DFT results

With r2SCAN + spin-orbit coupling, we obtain for holes in Ca2HfTiO6 in P21/c a largest ratio of power factor to scattering time at 300 K of 12 ×10¹⁰ W/(m K² s), a largest ratio of power factor to scattering time at 600 K of 25 ×10¹⁰ W/(m K² s) and a largest ratio of power factor to scattering time at 900 K of 32 ×10¹⁰ W/(m K² s).
Calculations on Ca1 Ga2 Mg1 in Pnma, No. 62 with r²SCAN yield an imaginary part of the interband dielectric function at 3 eV of 14 and an imaginary part of the interband dielectric function at 5 eV of 5.6.
Calculations on Ag3 Sb4 Tm3 in I-43d, No. 220 with r2SCAN+rVV10 yield a modulus of elasticity in shear of 40 GPa and an elastic modulus (E) of 102 GPa.
With r²SCAN, we obtain for CoGaAlS4 in P4122 an average Co Bader charge of 1.02 e, an average Ga Bader charge of 1.31 e, an average Al Bader charge of 2.37 e and an average S Bader charge of -1.18 e.
Calculations on C9H15NO7 in Cc, No. 9 with r2SCAN+rVV10 yield an avg. Bader vol. (C) of 6.6 Å^3, an avg. Bader vol. (H) of 4.5 Å^3, an avg. Bader vol. (O) of 16.9 Å^3 and an avg. Bader vol. (N) of 11.9 Å^3.
Calculations on O2 V1 in C2/c, No. 15 (at 300 K) with r2SCAN+U yield a grain-interior phonon thermal conductivity parallel to a at 100 nm grain size of 11 W/(m·K), a b-axis lattice thermal conductivity of a single 100 nm grain of 7.8 W/(m·K) and a grain-interior phonon thermal conductivity parallel to c at 100 nm grain size of 10 W/(m·K).
With r2SCAN+U, we obtain for Cr1 F5 O1 Tc1 in Pc, No. 7 a maximum atomic magnetic moment μ_max of 2.41 μ_B, a net magnetization of 0.00 T and an E(lowest non-FM order) − E(FM) of -183.9 meV per magnetic atom.
With r²SCAN, we obtain for Ag2 Ga1 Zn9 in P4/mmm, No. 123 an unscreened Drude plasma energy of 8.63 eV, a lowest of the three principal unscreened plasma energies of 7.43 eV, a lowest bulk plasmon energy of 11.67 eV, a −ε1/ε2 at 633 nm of 3.0, a solar absorptance of an opaque sample of 12 % and a visible light transmission (VLT) through a 10 nm film of 21 %.